Simulation summary

- tetragonal Ba$_3$In$_2$O$_5$Se (P4/mmm, No. 123): MACE-MPA-0 (machine-learned potential) conventional cell volume 217.0 Å³, number of atoms in the cell 11, volume per atom 19.72 Å³
- monoclinic LiSr$_3$MoO$_6$ (C2/c, No. 15): r²SCAN conventional cell volume 607.2 Å³, number of atoms in the cell 44